Calculated properties

* amorphous Si70La13Zr10P7 oxide: r2SCAN+rVV10 (remark: a learned potential made the glass) dielectric constant (electronic part) 2.61, ε(0) 6.78
* glassy 67.5SiO₂·32.5B₂O₃: r2SCAN+rVV10 (remark: a learned potential made the glass; the cells have voids) dielectric constant (electronic part) 2.11, ε(0) 3.52